First-principles data

[PBEsol] Ag₂GeTe₂S (#36): volume of the unit cell = 647.4 Å³, number of atoms in the cell = 24, volume per atom = 26.97 Å³
[MACE-MPA-0+D3(BJ) (machine-learned potential)] ZrSiO4 (F-43m): volume of the unit cell = 575.5 Å³, number of formula units Z = 4